IrFeCaC2 [Cm] by DFT-r2SCAN -> log moment slope with log volume 0.18, hydrostatic bulk modulus 88.1 GPa
FeMgBi2O6 [R3] by r2SCAN+U -> log moment slope with log volume 0.09, hydrostatic bulk modulus 112 GPa
Co4LaSi [Cmmm] by DFT-r2SCAN -> log moment slope with log volume 1.16, hydrostatic bulk modulus 116 GPa
Ga3Pt4TiLa2 [P-4m2] by DFT-r2SCAN -> log moment slope with log volume 2.25, hydrostatic bulk modulus 120 GPa
Ba5Bi2P [C2/c] by r2SCAN+rVV10 -> log moment slope with log volume -0.10, hydrostatic bulk modulus 25.0 GPa
Pt9CrTa2 [P4/mmm] by DFT-r2SCAN -> log moment slope with log volume 0.09, hydrostatic bulk modulus 254 GPa
AlCo2ScY [Imm2] by DFT-r2SCAN -> log moment slope with log volume 3.44, hydrostatic bulk modulus 91.1 GPa
TaMn2Al5 [I4/mmm] by DFT-r2SCAN -> log moment slope with log volume 1.80, hydrostatic bulk modulus 114 GPa
GaCoV4C2 [P-6m2] by DFT-r2SCAN -> log moment slope with log volume 2.65, hydrostatic bulk modulus 199 GPa
In3La5Br [P63/mcm] by DFT-r2SCAN -> log moment slope with log volume -1.04, hydrostatic bulk modulus 44.1 GPa
VTiC [P3m1] by DFT-r2SCAN -> log moment slope with log volume 3.04, hydrostatic bulk modulus 180 GPa
VAgAu4 [Pmmm] by DFT-r2SCAN -> log moment slope with log volume 0.80, hydrostatic bulk modulus 134 GPa
BiAu2La5 [I4/mcm] by DFT-r2SCAN -> log moment slope with log volume -0.29, hydrostatic bulk modulus 49.6 GPa
ZnRuMnV [F-43m] by DFT-r2SCAN -> log moment slope with log volume 1.61
Cu3Pt4O12 [Im-3] by DFT-r2SCAN -> log moment slope with log volume 1.42, hydrostatic bulk modulus 229 GPa
V9O22 [P21/m] by r2SCAN+U -> log moment slope with log volume -0.02, hydrostatic bulk modulus 61.8 GPa
Mn2Ir [Pnma] by DFT-r2SCAN -> log moment slope with log volume 0.80, hydrostatic bulk modulus 156 GPa
Ba6Pd2Au [C2/m] by r2SCAN+rVV10 -> log moment slope with log volume -2.19, hydrostatic bulk modulus 12.2 GPa
GaCoPr [Pnma] by DFT-r2SCAN (remark: 4f moments left out) -> log moment slope with log volume 1.16, hydrostatic bulk modulus 69.1 GPa
Zn3Ni12W [P4/mmm] by DFT-r2SCAN -> log moment slope with log volume 0.97, hydrostatic bulk modulus 209 GPa
MnRh5Zn4 [P4/mmm] by DFT-r2SCAN -> log moment slope with log volume 0.71, hydrostatic bulk modulus 190 GPa
ZnPt2CoSc4 [R-3m] by DFT-r2SCAN -> log moment slope with log volume 0.83, hydrostatic bulk modulus 122 GPa
Rh3B [Cmcm] by DFT-r2SCAN -> log moment slope with log volume 6.16, hydrostatic bulk modulus 247 GPa
Ruddlesden–Popper Cr3Sr4O10 by r2SCAN+U -> log moment slope with log volume 0.62, hydrostatic bulk modulus 158 GPa
Co8NbMg3 [P3m1] by DFT-r2SCAN -> log moment slope with log volume 0.95, hydrostatic bulk modulus 139 GPa
PtNi3O [Pm-3m] by DFT-r2SCAN -> log moment slope with log volume 2.38, hydrostatic bulk modulus 171 GPa
TiTaCo2Ir2Zn2 [P-4m2] by DFT-r2SCAN -> log moment slope with log volume 1.75, hydrostatic bulk modulus 212 GPa
V12AlSn3 [Pmmm] by DFT-r2SCAN -> log moment slope with log volume 2.98, hydrostatic bulk modulus 116 GPa
C15 Co2Y by DFT-r2SCAN -> log moment slope with log volume 1.31, hydrostatic bulk modulus 117 GPa
CuMnScSi2 [I-4m2] by DFT-r2SCAN -> log moment slope with log volume 0.78, hydrostatic bulk modulus 114 GPa